Computed values

ScGaAl2N4 (#111), +3.6% biaxial strain parallel to (001) by PBEsol => lattice strain Δd/d_0 of the (001) planes -4.965 %
TlWO3 (Pm-3m) by r²SCAN, for the best-conducting or the mean polarisation => energy of the lowest-lying plasmon mode for the most conducting or the mean polarization 1.85 eV
CaRhIn5 (#123) by PBEsol => resistivity ρ at 300 K 14.8 μΩ-cm
LaAgSI2 (#166) by r²SCAN+rVV10 => density 5.16 g/cm³, energy relative to competing phases 10 meV per atom, E_coh per atom 4.10 eV atom⁻¹